{"formula": "Sn₂GePb₂", "sg": "R-3m, rhombohedral", "xc": "PET-MAD-S 1.6 (machine-learned potential)", "softest optical mode frequency at q = 0 (negative if unstable) [cm⁻¹]": 18.87}
{"formula": "zinc-blende ZnTe(111)B on a rhombohedral Bi₄Te₃(10-14) substrate", "xc": "r2SCAN+rVV10", "ideal work of separation [J/m²]": 0.57, "shortest film–substrate distance [angstrom]": 2.66, "interface dipole Δ [eV]": 1.10}
{"formula": "Sn₃FeTi₅", "sg": "Pbcm, orthorhombic", "xc": "DFT (r2SCAN)", "number of electrons in occupied 3d states per Ti atom": 3.0, "titanium 3d band centre (filled states only, Fermi level at zero) [eV]": -1.47, "number of electrons in occupied 3d states per Fe atom": 6.7, "iron 3d band centre (filled states only, Fermi level at zero) [eV]": -2.43, "number of electrons in occupied 5s states per Sn atom": 1.4, "tin 5s band centre (filled states only, Fermi level at zero) [eV]": -7.99}
{"formula": "B2 ZnRh", "xc": "DFT (r2SCAN)", "interband contribution to ε2 at 0.5 eV": 23, "interband contribution to ε2 at 0.75 eV": 15, "interband contribution to ε2 at 1 eV": 11, "interband contribution to ε2 at 1.25 eV": 8.3, "interband contribution to ε2 at 1.5 eV": 7.3, "interband contribution to ε2 at 2 eV": 9.4}